Within HSE06 + spin-orbit coupling, holes in PdSe2 in C2/c is found to have a peak thermoelectric power factor per relaxation time at room temperature of 42 ×10¹⁰ W/(m K² s), a peak thermoelectric power factor per relaxation time at 600 K of 98 ×10¹⁰ W/(m K² s) and a peak thermoelectric power factor per relaxation time at 900 K of 140 ×10¹⁰ W/(m K² s).